Computed values

At the r²SCAN+U+rVV10 level, tetragonal Cs2KMnCl6 (I4/mmm, no. 139) shows a θ_CW of 5.4 K.

According to r²SCAN+U+rVV10, monoclinic Fe2ScI8 (C2/m, no. 12) has a θ_CW of -42 K.

According to r²SCAN+U, Bi2CoMnO6 (C2/c) has a θ_CW of 192 K.

According to r2SCAN meta-GGA, Cs3PoF8 (I-42m) has a θ_CW of 267 K.

At the r2SCAN meta-GGA level, orthorhombic Cs2TcO4 (Pnma, no. 62) shows a θ_CW of -2.4 K.

According to r²SCAN+U, CaMo3(BO3)4 (C2) has a θ_CW of 11 K.

According to r2SCAN meta-GGA, KMnSbSe3 (P21/m) has a θ_CW of -1040 K.

At the r2SCAN meta-GGA level, monoclinic Ag2Cr2SiS6 (C2/m, no. 12) shows a θ_CW of -133 K.

According to r2SCAN meta-GGA, L21 Fe2TaGa (remark: The state that began with all its spins parallel has lost its moments, and lies 14 meV per spin above this order in r2SCAN, which is far less than parallel spins do in the model. So its spins don't follow the model, and none of these values can be relied on) has a θ_CW of -697 K.

According to r²SCAN+rVV10, MnGaAlSe4 (I-4) has a θ_CW of -30 K.

At the r²SCAN+U level, monoclinic Ca2CuTeO6 (P21/c, no. 14) shows a θ_CW of -15 K.

According to r2SCAN meta-GGA, CuMoSbO6 (P42nm) has a θ_CW of -341 K.

According to r²SCAN+U, orthorhombic Al2CrO5 (Cmcm, no. 63) has a θ_CW of 7.6 K.

According to r2SCAN meta-GGA, NbCoRu2 (P4/mmm) has a θ_CW of -50 K and a spin-wave bandwidth of 265 meV.

At the r²SCAN+U level, orthorhombic CaFeGaO4 (Cmcm, no. 63) shows a θ_CW of -38 K.

According to r²SCAN+U, triclinic Na2Mn3O7 (P-1, no. 2) has a θ_CW of 51 K.

According to r2SCAN meta-GGA, Ti2In (Cmcm) (remark: The state that began with all its spins parallel has lost its moments, and lies 35 meV per spin above this order in r2SCAN, which is far less than parallel spins do in the model. So its spins don't follow the model, and none of these values can be relied on) has a θ_CW of -298 K.

At the r2SCAN meta-GGA level, tetragonal Sr2MgIrO6 (I4/m, no. 87) shows a θ_CW of -418 K.

According to r2SCAN meta-GGA, CaAuF6 (P-1) has a θ_CW of -105 K.

According to r²SCAN+U+rVV10, monoclinic FeGa2Cl8 (C2/c, no. 15) has a θ_CW of -1.5 K.

At the r2SCAN meta-GGA level, monoclinic CuTi2O2(PO4)2 (P21/c, no. 14) shows a θ_CW of -2.3 K.

According to r²SCAN+U, orthorhombic SrCoO3 (Pna21, no. 33) has a θ_CW of -4.4 K.

At the r²SCAN+U+rVV10 level, C2H14CuF8N2O4V2 (P-1) shows a θ_CW of -32 K.

According to r²SCAN+U, monoclinic La2CuPtO6 (C2/m, no. 12) has a θ_CW of -4.7 K.